Simulation summary

| compound | symmetry | theory | result |
|---|---|---|---|
| BiSCl | R-3m | r2SCAN+rVV10 | volume of the unit cell (hexagonal axes) 470.3 Å³; number of formula units Z 6 |
| tetragonal silicon carbide | P4_2/mnm, #136 | r2SCAN+D3(BJ) | unit cell volume 85.78 Å³; number of atoms in the cell 8 |
| cubic In4PSb3 | P-43m, #215 | PET-OMat-S (machine-learned potential) | unit-cell volume (8 atoms) 270.6 Å³; volume per atom 33.82 Å³ |
| orthorhombic Ti3WIrCu5 intermetallic | Amm2, #38 | LDA | unit-cell volume 261.6 Å³; number of atoms in the cell 20 |
| rock-salt YSb | Fm-3m | SevenNet-0 (machine-learned potential) | cell volume V 240.5 Å³; number of atoms in the cell 8 |
| Hg3Sn2Se2Te3 | R3m | WC | cell volume V (hexagonal axes, 30 atoms) 809.0 Å³ |
| SnGe | P3m1 | vdW-DF3-opt1 | cell volume 173.9 Å³; number of formula units Z 3 |
| Ba3AcMn2O8 | Amm2 | r2SCAN+U | volume of the unit cell (Z = 2) 415.2 Å³ |
| NaCdPO4 | I-4 | MACE-MPA-0 (machine-learned potential) | unit cell volume 225.1 Å³; number of atoms in the cell 14 |
| tetragonal Y8Fe2InGa5 intermetallic | I4/mmm, #139 | PBEsol | volume of the unit cell 692.2 Å³; number of formula units Z 2 |
| LaScAl2O6 | Fm-3m | SevenNet-l3i5 (machine-learned potential) | unit cell volume (Z = 4) 416.8 Å³; volume per atom 10.42 Å³ |
| trigonal AuIn2 intermetallic | P-3m1, #164 | LDA | volume of the conventional unit cell 65.55 Å³; number of formula units Z 1 |
| cubic Mo3Cr3C (molybdenum chromium carbide) | Fd-3m, #227 | r2SCAN | cell volume V 1413 Å³; number of formula units Z 16; volume per atom 12.62 Å³ |
| YGa2Al | Pnma | r2SCAN | conventional cell volume (Z = 8) 627.5 Å³ |
| thortveitite-type scandium disilicate | - | PET-OMat-S+D3(BJ) (machine-learned potential) | unit cell volume 255.7 Å³; number of formula units Z 2 |
| rhombohedral B2Se6SnTi | R-3, #148 | optB88-vdW | conventional cell volume (hexagonal axes, Z = 3) 708.6 Å³; volume per atom 23.62 Å³ |
| tetragonal TiRu2Al intermetallic | P4/mmm, #123 | SevenNet-0 (machine-learned potential) | conventional cell volume 56.77 Å³; number of atoms in the cell 4; volume per atom 14.19 Å³ |
| cubic Ba3GeO | Pm-3m, #221 | LDA | unit cell volume (Z = 1) 146.3 Å³ |
| alpha-molybdenum disilicide | I4/mmm, #139 | PBE | cell volume V 81.50 Å³; number of formula units Z 2 |
| Pd2HgPb | Fm-3m | r2SCAN+rVV10 | unit cell volume 295.2 Å³; number of formula units Z 4 |
| monoclinic SnSi2 (tin silicide) | Cm, #8 | GFN1-xTB (tight binding) | unit cell volume 591.8 Å³; number of atoms in the cell 24 |
| fcc ruthenium metal | - | PBE | unit-cell volume (4 atoms) 55.84 Å³ |
| tetragonal La2Ni4PdAs3 (lanthanum nickel palladium arsenide) | P-4m2, #115 | r2SCAN | volume of the unit cell (Z = 1) 169.9 Å³ |
| orthorhombic Cu3Co9O16 (copper cobalt oxide) | C222, #21 | r2SCAN+U | volume of the unit cell 519.1 Å³; number of atoms in the cell 56; volume per atom 9.270 Å³ |
| monoclinic Li3Bi2ScS6 (lithium bismuth scandium sulfide) | C2/m, #12 | r2SCAN | unit cell volume (24 atoms) 490.1 Å³ |
| tetragonal CN2NbTi2 | I4mm, #107 | PET-OMAD-S (machine-learned potential) | volume of the conventional unit cell 119.4 Å³; number of formula units Z 2 |
| cubic cuprous bromide | Fm-3m, #225 | r2SCAN+D3(BJ) | unit cell volume (8 atoms) 150.9 Å³ |
| CuSnGe2O6 | R3 | LDA | cell volume (hexagonal axes) 334.8 Å³; number of formula units Z 3 |
| cubic boron phosphide | - | PET-OMat-S (machine-learned potential) | volume of the conventional unit cell (Z = 4) 93.93 Å³ |
| tetragonal tantalum tetratelluride | P4/mcc, #124 | PBE | volume of the conventional unit cell 302.3 Å³; number of atoms in the cell 10; volume per atom 30.23 Å³ |
| orthorhombic La4PrN5 (lanthanum praseodymium nitride) | Immm, #71 | r2SCAN | cell volume V 369.4 Å³; number of atoms in the cell 20; volume per atom 18.47 Å³ |
| monoclinic In2Ga3N5 (indium gallium nitride) | C2, #5 | PET-MAD-S 1.6 (machine-learned potential) | volume of the unit cell (20 atoms) 258.3 Å³ |